DFT results

r2SCAN meta-GGA gives tetragonal Ni4TaP2 [P4_2/mnm, No. 136] a bulk modulus of 236 GPa.

r2SCAN+rVV10 predicts that orthorhombic MoZnTeO6 [P2_12_12, No. 18] has a bulk modulus of 71 GPa.

r2SCAN+rVV10 predicts that LaTe3 [Cmcm] has a bulk modulus of 42 GPa.

r2SCAN meta-GGA predicts that hexagonal Nb4CN3 [P-6m2, No. 187] has a bulk modulus of 317 GPa.

r2SCAN meta-GGA predicts that Y3Ga4Ge2 [C2/m] has a bulk modulus of 78 GPa.

r2SCAN+U predicts that Ba2MnF6 [I4/mmm] has a bulk modulus of 60 GPa.

r2SCAN meta-GGA gives TiTa3 [Amm2] a bulk modulus of 177 GPa.

r2SCAN meta-GGA predicts that tetragonal CuCo3Sc4 [P4/mmm, No. 123] has a bulk modulus of 99 GPa.

DFT (PBEsol) predicts that monoclinic scandium oxysulphide [C2/c, No. 15] has a bulk modulus of 142 GPa.

r2SCAN meta-GGA gives monoclinic InAg4Mg [C2/m, No. 12] a bulk modulus of 86 GPa.

r2SCAN meta-GGA predicts that hexagonal Sn3Mn2O8 [P6_3mc, No. 186] has a bulk modulus of 128 GPa.

r2SCAN meta-GGA gives trigonal Al3Co2 [P-3m1, No. 164] a bulk modulus of 125 GPa.

r2SCAN+U gives cubic WCu3O6 [Pa-3, No. 205] a bulk modulus of 134 GPa.

PBEsol+D3(BJ) predicts that monoclinic Ga2Li2Se3Te [C2, No. 5] has a bulk modulus of 41 GPa.

r2SCAN+rVV10 predicts that cubic Sn2Ir [Fm-3m, No. 225] has a bulk modulus of 135 GPa.

r2SCAN+U+rVV10 gives tetragonal NiK2Cl4 [I4/mmm, No. 139] a bulk modulus of 30 GPa.